When CrMnO8Sb2 (Cmmm, no. 65) is calculated with r2SCAN (remark: not the ground state), the cell volume V is 264.1 Å³ and the number of formula units Z is 2.
We ran EAM (force field) on D022 ZrAl3 (I4/mmm) and found that its unit-cell volume is 148.1 Å³ and its number of atoms in the cell is 8.